First-principles data

Cu<sub>2</sub>Pd<sub>2</sub>Ti (space group C2/m, monoclinic); r2SCAN; real part of the dielectric function at 633 nm 3.2; ε<sub>2</sub> at 633 nm 25